DFT (PBEsol) predicts that L12 Ni3Ge (space group Pm-3m) has a volume of the conventional unit cell (4 atoms) of 43.83 Å³.